Simulation summary

Formula	Symmetry	Functional	Result
HfTiMoNi	P4mm	r2SCAN+SOC	cell volume 63.18 Å³; number of formula units Z 1; volume per atom 15.79 Å³
Sc₃N	R3̄c	SevenNet-l3i5 (machine-learned potential)	cell volume (hexagonal axes, Z = 6) 434.1 Å³; volume per atom 18.09 Å³
hcp Co	P6₃/mmc	GGA-PBE	cell volume (2 atoms) 21.69 Å³; volume per atom 10.85 Å³
BaPtWO₆	P312	PET-OMat-S (machine-learned potential)	cell volume 144.3 Å³; number of formula units Z 1
CsNaCdSe₂	I4̄m2	PET-OMAD-S (machine-learned potential)	cell volume 296.3 Å³; number of formula units Z 2
Ga₂Te₃	C2/m	r2SCAN+D3(BJ)	cell volume 631.5 Å³; number of atoms in the cell 20; volume per atom 31.57 Å³
Cs₂PdBr₆	I4/mmm	r2SCAN+rVV10	cell volume 581.8 Å³; number of atoms in the cell 18
KLaHf₂O₆	I4̄2m	r²SCAN	cell volume (20 atoms) 272.7 Å³